Simulation summary

compound; space group; system; observed; method; remark; result
La2Pd4ZnSi3; P-4m2; -; -; r2SCAN; -; "average La Bader charge 1.60 e; average Pd Bader charge -0.94 e; average Zn Bader charge 0.25 e; average Si Bader charge 0.10 e"
Sm; Fm-3m; -; Sm (R-3m): bulk modulus = 37.7 GPa (300 K); r2SCAN; -; compression modulus 36 GPa
WN2; Fd-3m; -; -; r2SCAN; -; formation energy -0.30 eV atom⁻¹
P4/mbm Hf3Ge2(110) on P41212 MgAs4(101); -; -; -; r2SCAN+rVV10 with HSE06 band edges; this method failed a lab check: a barrier's change between two metals on one substrate; "Schottky barrier height for electrons 0.58 eV; Schottky barrier height for holes 0.83 eV"
Ag2InF6; P2_1/c; -; -; r2SCAN; -; "μ_0M_s 0.081 T; spin polarization at EF -100 %"
Sr3(BO3)2; R-3c; -; -; r2SCAN; -; "volumetric mass density 4.26 g/cc; cohesive energy per atom 6.26 eV atom⁻¹"
K3Sc2HfTe6; C2/m; -; -; r2SCAN+rVV10; -; "average K Bader charge 0.77 e; average Sc Bader charge 1.67 e; average Hf Bader charge 1.83 e; average Te Bader charge -1.25 e"
La2Pd2GeAs; P-6m2; -; -; vdW-DF-cx; -; electronic density of states near the Fermi level (within about 0.2 eV) 0.562 states/eV per atom
Ti2P2O9; P21/c; -0.8% uniaxial strain along [010]; -; HSE06; -; "unit-cell edge length a 5.170 Å; cell parameter along the b axis 11.05 Å; c-axis length 14.54 Å; volumetric mass density 2.508 g/cc; mean nearest-neighbour (NN) spacing 1.582 Å; minimum first-shell coordination distance d_min of Ti 1.700 Å"
Sc5Se5S2; C2/m; -; -; r2SCAN; -; worst-axis ρ0λ 194 ×10⁻¹⁶ Ω m²
bridgmanite (MgSiO3); Pnma; Al_Si defect; -; r2SCAN with HSE06 band edges; further charges may be stable; "ZPL position for electron capture by a center of charge 0 6.62 eV; reorganization energy for electron capture by the q = 0 defect 1.41 eV; average phonon energy for electron capture in charge state 0 80 meV; lower limit of the Huang-Rhys parameter for electron capture at q = 0 17.7; classical electron capture barrier for charge state 0 4.81 eV; luminescence peak if a centre of charge 0 captures an electron radiatively 5.21 eV"
RbGa(SeO4)2; P-3; -; -; r2SCAN; -; "ΔE_hull 0.0 meV per atom; cohesive energy per atom 3.85 eV atom⁻¹; volumetric mass density 4.01 g/cc"
ZrTaSn2S8; P2/m; -; -; MGGAC; -; electronic density of states near the Fermi level (within about 0.4 eV) 0.233 states/eV per atom
RuP2(010) (Pnnm) on top of LaAlO3(11-20) (R-3c); -; -; -; r2SCAN+rVV10; -; "work of separation W_sep 1.49 J m⁻²; d_min (film–substrate) 2.22 Å; interface dipole potential 0.51 eV"
Pt2CuIn; P4/mmm; -; -; r2SCAN; -; "unscreened plasma energy ħω_pl 5.2 eV; RMS Fermi speed 0.79 ×10⁶ m/s; spin-summed density of states at the Fermi energy 0.25 per eV per atom; electron–phonon mass-enhancement parameter λ 0.16; transport e-ph coupling strength (λtr) 0.17; phonon energy ħω where cumulative λtr(ω) reaches λtr/2 11 meV"
Zr8MnNi; C2/m; 2 + 2 superlattice; -; BEEF-vdW; -; formation energy -0.08 eV atom⁻¹